Within DD-RSH-CAM, TlF (thallous fluoride) (Pbcm) is found to have a calculated electronic band gap from the dielectric-dependent range-separated hybrid DD-RSH-CAM of 4.26 eV.